First-principles data

Task: estimate the r2SCAN meta-GGA result for Y4RuIn3 (space group P4/mmm).
Answer: cell volume V (8 atoms) 197.7 Å³